Computed values

1. Y4IrSe3 (No. 65): DFT-r2SCAN energy above the convex hull 27 meV atom⁻¹, E_coh 5.66 eV per atom, D(EF) 0.38 per eV per atom, bare electronic specific heat coefficient γ 7.20 mJ/(mol K²), mass density 6.62 g cm⁻³, formation energy per atom including spin-orbit coupling -1.756 eV per atom
2. TiCo3H (Pm-3m): DFT-r2SCAN energy above the convex hull 93 meV atom⁻¹, E_coh 4.39 eV per atom, D(EF) 0.48 per eV per atom, bare electronic specific heat coefficient γ 5.65 mJ/(mol K²), mass density 7.95 g cm⁻³
3. Ti4CoPd (P4/mmm): PBEsol+DMFT Sommerfeld constant 17.910 mJ/(mol K²)
4. nickel monoaluminide (NiAl) (No. 198): PBEsol+DMFT Sommerfeld constant 1.778 mJ/(mol K²)
5. Ti6W5Al (No. 71), ε_[100] = +1.5%, uniaxial: PBEsol+DMFT Sommerfeld constant 29.92 mJ/(mol K²)
6. Y2Rh5AgGe2 (P4/mbm): DFT-r2SCAN energy above the convex hull 67 meV atom⁻¹, E_coh 5.31 eV per atom, D(EF) 0.42 per eV per atom, bare electronic specific heat coefficient γ 9.9 mJ/(mol K²), mass density 9.30 g cm⁻³
7. CrRuRh6 (P4/mmm): DFT-r2SCAN energy above the convex hull 22 meV atom⁻¹, E_coh 5.36 eV per atom, D(EF) 0.93 per eV per atom, bare electronic specific heat coefficient γ 17.60 mJ/(mol K²), mass density 11.72 g cm⁻³
8. Y8GaSe4S3 (No. 166): DFT-r2SCAN energy above the convex hull 7 meV atom⁻¹, E_coh 5.41 eV per atom, D(EF) 0.26 per eV per atom, bare electronic specific heat coefficient γ 9.6 mJ/(mol K²), mass density 5.33 g cm⁻³
9. ZrGe2 (Cmcm): DFT-r2SCAN phonon entropy at 50 K 6.3 J/(mol K), phonon entropy at 100 K 28.5 J/(mol K), phonon entropy at 200 K 68.7 J/(mol K), phonon entropy at 298 K 96.0 J/(mol K), phonon entropy at 600 K 146.7 J/(mol K), phonon entropy at 1000 K 184.5 J/(mol K)
10. Ta4FeP (P4/mcc), +1.2% biaxial strain in the (001) plane: PBEsol+DMFT Sommerfeld constant 13.326 mJ/(mol K²)
11. sodium trithiocarbonate (Na2CS3) (No. 15): DFT-r2SCAN phonon entropy at 50 K 27.0 J/(mol K), phonon entropy at 100 K 70.8 J/(mol K), phonon entropy at 200 K 137.4 J/(mol K), phonon entropy at 298 K 184.8 J/(mol K), phonon entropy at 600 K 277.8 J/(mol K), phonon entropy at 1000 K 351.6 J/(mol K)
12. NdFe4Sb12 (Im-3): DFT-r2SCAN energy above the convex hull 63 meV atom⁻¹, D(EF) 0.21 per eV per atom, bare electronic specific heat coefficient γ 8.5 mJ/(mol K²), mass density 7.86 g cm⁻³, net non-4f magnetic moment 0.00 μB per formula unit
13. CrFe4 (No. 69): DFT-r2SCAN energy above the convex hull 99 meV atom⁻¹, E_coh 4.33 eV per atom, D(EF) 0.67 per eV per atom, bare electronic specific heat coefficient γ 7.90 mJ/(mol K²), mass density 7.92 g cm⁻³
14. Cd2Ni3Si (No. 166): PBEsol+DMFT Sommerfeld constant 4.848 mJ/(mol K²)
15. MnCo2NiGa4 (No. 166): DFT-r2SCAN energy above the convex hull 102 meV atom⁻¹, E_coh 3.77 eV per atom, D(EF) 0.30 per eV per atom, bare electronic specific heat coefficient γ 5.60 mJ/(mol K²), mass density 8.54 g cm⁻³
16. Mg3CoO4 (Cmmm): r²SCAN+U phonon entropy at 50 K 1.6 J/(mol K), phonon entropy at 100 K 15.2 J/(mol K), phonon entropy at 200 K 68.0 J/(mol K), phonon entropy at 298 K 120.8 J/(mol K), phonon entropy at 600 K 240.8 J/(mol K), phonon entropy at 1000 K 338.4 J/(mol K)